r2SCAN run on MgNi4In (F-43m) finished: net magnetic moment μ = 0.0 Bohr magnetons per atom
PBE run on MnPt2 (Immm) finished: net magnetic moment μ = 0.0 Bohr magnetons per atom
PBEsol run on MgP2H4 (Pna21, no. 33) finished: net magnetic moment μ = 0.0 Bohr magnetons per atom
r2SCAN+rVV10 run on KSbCl4 (Ama2, no. 40) finished: net magnetic moment μ = 0.0 Bohr magnetons per atom